First-principles data

1. Pd6AuIn2 (C2/m): DFT-r2SCAN mean imaginary dielectric constant ε₂ due to interband transitions at wavelengths of 800 to 2500 nm 26
2. HfNiRhPd (Pmmm, No. 47): DFT-r2SCAN mean imaginary dielectric constant ε₂ due to interband transitions at wavelengths of 800 to 2500 nm 19
3. RhAuBi4 (C2/c, No. 15): r2SCAN+rVV10 mean imaginary dielectric constant ε₂ due to interband transitions at wavelengths of 800 to 2500 nm 41
4. Hf2RuGa3 (P63/mmc): DFT-r2SCAN mean imaginary dielectric constant ε₂ due to interband transitions at wavelengths of 800 to 2500 nm 29
5. Sc3RuC4 (Immm): DFT-r2SCAN mean imaginary dielectric constant ε₂ due to interband transitions at wavelengths of 800 to 2500 nm 14
6. Y3Mg3PtSi2 (P-62m, No. 189): DFT-r2SCAN mean imaginary dielectric constant ε₂ due to interband transitions at wavelengths of 800 to 2500 nm 24
7. Hf4BiAsP2 (P-6m2, No. 187): DFT-r2SCAN mean imaginary dielectric constant ε₂ due to interband transitions at wavelengths of 800 to 2500 nm 37
8. In2BiTe (R-3m, No. 166): r2SCAN+rVV10 mean imaginary dielectric constant ε₂ due to interband transitions at wavelengths of 800 to 2500 nm 17
9. Pt3IrTe8 (C2/m, No. 12): r2SCAN+rVV10 mean imaginary dielectric constant ε₂ due to interband transitions at wavelengths of 800 to 2500 nm 30
10. Nb4GeB2As (P-6m2): DFT-r2SCAN mean imaginary dielectric constant ε₂ due to interband transitions at wavelengths of 800 to 2500 nm 28
11. Ag2AuAl (I4/mmm): DFT-r2SCAN mean imaginary dielectric constant ε₂ due to interband transitions at wavelengths of 800 to 2500 nm 33
12. SrLaPt2 (P4/mmm): DFT-r2SCAN mean imaginary dielectric constant ε₂ due to interband transitions at wavelengths of 800 to 2500 nm 12